DFT results

compound	space group	system	method	(S²σ/τ)_max at T = 300 K [×10¹⁰ W/(m K² s)]	(S²σ/τ)_max at T = 600 K [×10¹⁰ W/(m K² s)]	(S²σ/τ)_max at T = 900 K [×10¹⁰ W/(m K² s)]
Rb2Si4O9	P63/m	holes	r2SCAN with spin–orbit coupling	15	27	31